Crystal	Symmetry	Method	Remark	Result
cubic Co₄FeRu₃	Im3̄m, No. 229	SCAN+rVV10	another spin order may be lower	net moment 15.17 μB/formula unit
TlPb2PuCl8	P2/m	r²SCAN+U	-	magnetic moment 5.00 μB per formula unit